{"compound": "Be2Hg3S4Se", "space_group": "Imm2, no. 44", "method": "PBEsol+D3(BJ)", "remark": "doubtful: it includes the strain energy of another functional's geometry", "formation energy from the elements [eV per atom]": -0.47}
{"compound": "K4P2Zn", "space_group": "R-3m, no. 166", "method": "DFT-r2SCAN", "net magnetic moment μ [μB/atom]": 0.00}
{"compound": "CrTiVW", "space_group": "F-43m, no. 216", "method": "DFT-r2SCAN", "elastic tensor component C11 [GPa]": 317, "elastic tensor component C12 [GPa]": 119, "elastic tensor component C44 [GPa]": 58.2}
{"compound": "Co2Sc3", "space_group": "P-3m1, no. 164", "method": "DFT-r2SCAN", "400–700 nm absorption cross section per volume of a sphere in water in the small-particle limit [μm²/μm³]": 15, "700–1350 nm absorption cross section per volume of a sphere in water in the small-particle limit [μm²/μm³]": 5.7}
{"compound": "CaO5Te2", "space_group": "Pbcn, no. 60", "method": "DFT-r2SCAN", "average on-site force constant of Ca [N/m]": 148, "average on-site force constant of Te [N/m]": 479, "average on-site force constant of O [N/m]": 205}
{"compound": "In2Pd8Zn", "space_group": "C2/m, no. 12", "method": "DFT-r2SCAN", "Re(ε) at 633 nm": -7.4, "imaginary part of the relative permittivity at 633 nm": 18}
{"compound": "ordered Sr0.25Ca0.75HfO3", "space_group": "Pm, no. 6", "method": "DFT-HSE06", "computed smallest direct band-gap energy E_g,dir [eV]": 6.07, "computed E_g (with SOC) [eV]": 5.99, "computed direct gap E_g,dir with spin-orbit coupling included [eV]": 5.99}
{"compound": "CuO2Ti4", "space_group": "Cmcm, no. 63", "method": "DFT-r2SCAN", "ε″ (interband, 3 eV)": 13, "ε″ (interband, 5 eV)": 7.5}
{"compound": "NH4Mg(HSO4)(SO4)·2H2O", "space_group": "P-1, no. 2", "method": "r2SCAN+rVV10", "hull distance [meV/atom]": 0.0, "cohesive energy [eV per atom]": 4.07, "ρ [g/cc]": 2.18}
{"compound": "theta-alumina", "space_group": "C2/m, no. 12", "method": "DFT-r2SCAN", "fixed-lattice dE_VBM/dT at 300 K [meV/K]": 0.25, "VBM ZPR (fixed lattice) [meV]": 432, "phonon-induced shift of the valence band top at T = 300 K in a fixed cell [meV]": 461}
{"compound": "F7Sb2", "space_group": "P21/m, no. 11", "method": "r2SCAN+rVV10", "volume [Å3/atom]": 14.8}
{"compound": "TlInP2S6", "space_group": "P-1", "method": "r2SCAN+rVV10", "effective mass of electrons at an angle of 30° to [101] [m₀]": 0.67, "effective mass of electrons at an angle of 6° to [10−1] [m₀]": 0.71, "electron effective mass m* along a direction tilted 8° from the reciprocal axis b* [m₀]": 1.4}
{"compound": "FeGeH6O6", "space_group": "P1, no. 1", "method": "PBE0", "computed smallest direct band-gap energy E_g,dir [eV]": 4.25}
{"compound": "CaMn3V4O12", "space_group": "C2/m", "method": "r2SCAN+U", "volume [Å3/atom]": 10.2}
{"compound": "RuTi", "system": "film, in (110) orientation,, about 9 Å thick", "method": "WC", "E_vac − E_F [eV]": 4.61}
{"compound": "K3ErSc2S6", "space_group": "C2/m", "method": "DFT-r2SCAN", "V_zz at the Sc nucleus [×10²¹ V/m²]": 0.50, "EFG asymmetry (Sc)": 0.03, "modulus of the scandium nuclear quadrupole coupling e²Qq/h [MHz]": 2.65, "position of the highest-frequency peak in the scandium NQR spectrum [MHz]": 0.569}
{"compound": "Ca5InMg4", "space_group": "P4/mmm, no. 123", "method": "DFT-r2SCAN", "lightness (L*)": 82, "CIE 1976 a* coordinate": 1, "CIELAB b* (+ yellow, − blue)": 2, "chroma in the CIE L*a*b* colour space": 2}
{"compound": "C5H12BrNO", "space_group": "P21/m, no. 11", "method": "r2SCAN+rVV10", "hole effective mass along the c axis [m₀]": 2.9, "effective hole mass parallel to b [m₀]": 10, "effective hole mass m_h along the reciprocal axis a* [m₀]": 23}
{"compound": "C7H5Br2NO", "space_group": "P212121, no. 19", "method": "r2SCAN+rVV10", "avg. Bader charge (C) [e]": 0.26, "avg. Bader charge (H) [e]": 0.18, "avg. Bader charge (O) [e]": -1.26, "avg. Bader charge (N) [e]": -1.35, "avg. Bader charge (Br) [e]": -0.04}
{"compound": "TiP-type zirconium monophosphide", "method": "DFT-r2SCAN", "V_zz at the Zr nucleus [×10²¹ V/m²]": -3.24, "EFG asymmetry (Zr)": 0.00, "modulus of the zirconium nuclear quadrupole coupling e²Qq/h [MHz]": 13.8, "position of the highest-frequency peak in the zirconium NQR spectrum [MHz]": 4.13}
{"compound": "Zn2VIO7", "space_group": "Pc", "method": "DFT-r2SCAN", "Fröhlich coupling constant α for electrons": 3.84, "e⁻ polaron binding energy [meV]": 223, "effective mass of the electron polaron [m₀]": 5.3, "average LO phonon energy [meV]": 55}
{"compound": "Li2CdPuCl8", "space_group": "P2/m", "method": "r2SCAN+U", "hull distance [meV/atom]": 32, "ρ [g/cc]": 3.65}
{"compound": "AgMnO2", "space_group": "C2/m", "system": "+2% biaxial strain in the (100) plane, other dimensions held", "method": "DFT-HSE06", "remark": "not the ground state", "minimum optical phonon frequency ω_min at the Γ point (imaginary modes negative) [cm-1]": 84.93}
{"compound": "Cu2GaZn3", "space_group": "C2/m, no. 12", "method": "DFT-r2SCAN", "reflectivity at 450 nm [%]": 65, "reflectivity at 550 nm [%]": 65, "reflectivity at 633 nm [%]": 63, "reflectivity at 650 nm [%]": 62}